First-principles data

r2SCAN+D3(BJ) run on MgPt3S8 in R-3m finished: unit cell volume (hexagonal axes, Z = 3) = 680.3 Å³